Laboratory data

CeNi by measurement -> Sommerfeld coefficient 65 mJ/(mol K²)
Ti2AlC0.5N0.5 (MAX phase) by measurement -> Sommerfeld coefficient 6 mJ/(mol K²)
K by measurement -> Sommerfeld coefficient 1.96 mJ/(mol K²)
Mo (bcc) by measurement -> Sommerfeld coefficient 1.91 mJ/(mol K²)
Hf by measurement -> Sommerfeld coefficient 2.16 mJ/(mol K²)
TiN (Fm-3m, B1) by measurement -> Sommerfeld coefficient 2.5 mJ/(mol K²)
Sm0.77Y0.23S (uncertainty 0.005, scattered data) by measurement -> Sommerfeld coefficient 14 mJ/(mol K²)
Zr0.8B2 (P6/mmm, polycrystal, AlB2 type, arc-melted, not annealed) by measurement -> Sommerfeld coefficient 0.7 mJ/(mol K²)
Al (fcc) by measurement -> Sommerfeld coefficient 1.26 mJ/(mol K²)
MoSi2 by measurement -> Sommerfeld coefficient 0.57 mJ/(mol K²)
LaPd2As2 (I4/mmm, ThCr2Si2 type, collapsed tetragonal) by measurement -> Sommerfeld coefficient 5.55 mJ/(mol K²)
Mo (Im-3m, bcc) by measurement -> Sommerfeld coefficient 1.83 mJ/(mol K²)
Na by measurement -> Sommerfeld coefficient 1.47 mJ/(mol K²)
UPt3 (normal state, sample with Tc 0.54 K) by measurement -> Sommerfeld coefficient 424 mJ/(mol K²)
CePt3Si (approximate, from model fit in antiferromagnetically ordered range) by measurement -> Sommerfeld coefficient 400 mJ/(mol K²)
V (mean of experimental values) by measurement -> Sommerfeld coefficient 9.04 mJ/(mol K²)
Ni (10 to 26 K) by measurement -> Sommerfeld coefficient 7.6 mJ/(mol K²)
Cd (rough value) by measurement -> Sommerfeld coefficient 0.711 mJ/(mol K²)
Ti by measurement -> Sommerfeld coefficient 3.47 mJ/(mol K²)
LiV2O4 (spinel, low-temperature limit, approximate) by measurement -> Sommerfeld coefficient 399 mJ/(mol K²)
LiV2O4 (Fd-3m, spinel, approximate value, heavy-fermion state) by measurement -> Sommerfeld coefficient 450.1 mJ/(mol K²)
ReSi (P213, FeSi type) by measurement -> Sommerfeld coefficient 4.28 mJ/(mol K²)
UGa3 (Pm-3m, AuCu3 type, antiferromagnetic phase, low temperature) by measurement -> Sommerfeld coefficient 52 mJ/(mol K²)
Th (α, fcc) by measurement -> Sommerfeld coefficient 4.65 mJ/(mol K²)
Pd by measurement -> Sommerfeld coefficient 9.45 mJ/(mol K²)
Ta by measurement -> Sommerfeld coefficient 6.02 mJ/(mol K²)
ThNi4Al (polycrystal) by measurement -> Sommerfeld coefficient 13.62 mJ/(mol K²)
V3Si (Pm-3n, A15, normal state extrapolated to 0 K) by measurement -> Sommerfeld coefficient 55.2 mJ/(mol K²)
Tb by measurement -> Sommerfeld coefficient 4.3 mJ/(mol K²)
Ti0.50Nb0.50H1.94 (powder, dihydride) by measurement -> Sommerfeld coefficient 3.5 mJ/(mol K²)
Al by measurement -> Sommerfeld coefficient 1.348 mJ/(mol K²)
Ga by measurement -> Sommerfeld coefficient 0.628 mJ/(mol K²)